## rhombohedral RhBO3 in R-3c, rhombohedral
HSE results
conventional cell volume (hexagonal axes): 267.0 Å³
number of atoms in the cell: 30

## rhombohedral CdS (cadmium sulphide) in R3m, rhombohedral
GGA-PBEsol results
conventional cell volume (hexagonal axes, 30 atoms): 744.4 Å³

## trigonal FeCoNi in P3m1, trigonal
PET-OMat-S (machine-learned potential) results
conventional cell volume (3 atoms): 33.27 Å³
volume per atom: 11.09 Å³

## monoclinic Ti3WNi2Al6 in P2/m, monoclinic
GGA-PBEsol results
conventional cell volume (Z = 1): 172.4 Å³
volume per atom: 14.37 Å³

## cubic Ag2NiSn in F-43m, cubic
WC results
conventional cell volume: 264.4 Å³
number of formula units Z: 4

## rhombohedral BTe in R-3m, rhombohedral
rev-vdW-DF2 results
conventional cell volume (hexagonal axes, Z = 6): 248.1 Å³
volume per atom: 20.68 Å³

## orthorhombic Rb2Al2P2S9 in Pmn2_1, orthorhombic
r2SCAN+rVV10 results
conventional cell volume (Z = 2): 804.6 Å³

## tetragonal NbRu5Al4 in P4/mmm, tetragonal
GGA-PBEsol results
conventional cell volume (10 atoms): 137.1 Å³
volume per atom: 13.71 Å³